First-principles data

| compound | space group | method | result |
|---|---|---|---|
| HfTiVN₃ | I4mm | MACE-MPA-0 (machine-learned potential) | unit cell volume (Z = 2) 122.9 Å³ |
| HfSiGe₂ | Amm2 | r²SCAN+rVV10 | unit cell volume (Z = 4) 346.8 Å³ |
| KCaIBr₂ | Cmcm | r²SCAN+rVV10 | unit cell volume 680.8 Å³; number of formula units Z 4; volume per atom 34.04 Å³ |
| caesium manganese bromide | P6₃/mmc | vdW-DF2 | unit cell volume (Z = 2) 349.8 Å³; volume per atom 34.98 Å³ |
| ZnCN2 | I-42d | r²SCAN | unit cell volume 418.6 Å³; number of atoms in the cell 32 |
| PbZn5S4Te2 | Cm | GGA-PBEsol | unit cell volume (24 atoms) 571.7 Å³ |
| LaPd₈In₂ | C2/m | r²SCAN | unit cell volume (Z = 2) 378.8 Å³ |
| B2 HoHg | - | r²SCAN | unit cell volume 49.48 Å³; number of atoms in the cell 2; volume per atom 24.74 Å³ |